First-principles data

1. Pd8As2Te (space group C2/m): r2SCAN number of electrons in occupied 5s states per Te atom 1.7, occupied Te 5s band centre relative to E_F -12.55 eV, number of electrons in occupied 5p states per Te atom 4.0, occupied Te 5p band centre relative to E_F -4.95 eV
2. C₁₄H₁₆N₂S₄ (space group C2/c): r²SCAN+rVV10 mean Bader atomic volume of carbon 9.2 Å3, mean Bader atomic volume of hydrogen 6.1 Å3, mean Bader atomic volume of nitrogen 15.6 Å3, mean Bader atomic volume of sulfur 26.3 Å3
3. Cu₃NiO₆(021) surface (space group Cmmm): r2SCAN γ_surf 1.18 J/m²
4. MgHfZrN₃ (space group Imm2): r²SCAN, for the best-conducting or the mean polarisation lowest plasmon energy ħω_p (highest-conductivity or averaged polarization) 2.23 eV
5. NdMnAsO (space group P4/nmm): r2SCAN average spin moment m_s per Mn site including the moments it induces 4.3 μ_B
6. CdGa₄Sb₄Se (space group R3m), antisite Sb on the Se sublattice: r²SCAN+rVV10 with HSE06 band edges transition level ε(0/-1) measured from the VBM 0.03 eV, transition level ε(0/-1) measured down from the CBM 0.77 eV
7. Cs₄Cu₃Ag (space group Pmm2): vdW-DF-cx volume 37.4 Å3/atom
8. arsenic pentasulfide (space group Fdd2): r²SCAN+rVV10 band-gap shift per unit pressure -228 meV/GPa, calculated band-gap deformation potential dE_g/d ln V 2.17 eV, calculated change in the smallest direct energy gap per unit volumetric strain 0.17 eV, bulk modulus B 9.5 GPa
9. Sr₄BiPO (space group I4mm): r²SCAN+rVV10 average Sr vibrational frequency ω_av 111 cm⁻¹, average Bi vibrational frequency ω_av 71 cm⁻¹, average P vibrational frequency ω_av 177 cm⁻¹, average O vibrational frequency ω_av 337 cm⁻¹
10. Sc₂TiRh₃ (space group P4/mmm): r2SCAN K_0 159 GPa
11. Ba₂SrLa₃Ca₆ (space group I4mm), +3% (110) biaxial strain, out-of-plane dimension fixed: HISS calculated bandgap 0.00 eV
12. Y₄IrAu₃ (space group P4/mmm): r2SCAN electronic DOS at the Fermi energy 0.59 per eV per atom
13. ordered AgGaSe₀.₅S₁.₅ (space group C2): r2SCAN rms vibrational amplitude of Se in the a direction at 298 K 0.142 Å, rms displacement of Se along the b axis at 298 K 0.108 Å, root mean square atomic displacement (Se, ∥ c, 298 K) 0.116 Å, rms vibrational amplitude of S in the a direction at 298 K 0.116 Å, rms displacement of S along the b axis at 298 K 0.112 Å, root mean square atomic displacement (S, ∥ c, 298 K) 0.112 Å
14. melt-quenched amorphous Ge₂₂As₁₁Sb₅Te₆₂: r²SCAN+rVV10 (remark: a learned potential made the glass) mass density 5.451 g cm⁻³, Young modulus 21.739 GPa, mean coordination number ⟨r⟩ 2.690, mean bond length ⟨d⟩ 2.696 Å, formation energy relative to the pure elements 0.058 eV/atom
15. In₂(BF₄)F (space group Cm): r²SCAN+rVV10 and r²SCAN C46 0.6 GPa
16. Ir₃Ga₂Al (space group P4/mmm), under biaxial strain of -0.75% in the (001) plane: SevenNet-0 (machine-learned potential) (remark: without LO-TO splitting) top zone-centre optical mode 324 cm⁻¹
17. Y₂Sc₄Au₃C₃ (space group C2/c): r2SCAN volume 17.7 Å3/atom
18. lead sesquioxide (space group R3̄), electron transport: r²SCAN + SOC peak thermoelectric power factor per relaxation time at room temperature 6.0 ×10¹⁰ W/(m K² s), peak thermoelectric power factor per relaxation time at 600 K 16 ×10¹⁰ W/(m K² s), peak thermoelectric power factor per relaxation time at 900 K 27 ×10¹⁰ W/(m K² s)
19. Sc₃MnPd₁₂ (space group P4/mmm): r²SCAN + SOC total spin magnetisation (μ₀M_spin) 0.22 T
20. K2C4O2S2·2H2O (space group P21/c): r²SCAN+rVV10 shear modulus of elasticity 8.8 GPa, Young modulus 22.6 GPa, Poisson ratio 0.29, ρ 1.92 g cm⁻³, bulk modulus B 17.4 GPa, Ranganathan–Ostoja-Starzewski anisotropy index 0.89
21. Ag₄Zn₅Ga (space group P4/mmm): r2SCAN ρ 8.77 g cm⁻³
22. La₂Ni₃PtSb₄ (space group P4̄m2): r2SCAN intensity reflection coefficient at 450 nm 43 %, intensity reflection coefficient at 550 nm 48 %, intensity reflection coefficient at 633 nm 51 %, intensity reflection coefficient at 650 nm 51 %
23. Hf₂ZrC₂ (space group R3̄m): r2SCAN closest Hf–C contact distance 2.24 Å, closest Zr–C contact distance 2.38 Å
24. TiNbSbO₆(010) surface (space group P1̄), outermost layer O, subsurface O and O: r2SCAN isotropic part of the surface stress tensor (positive for tension) 0.0 N/m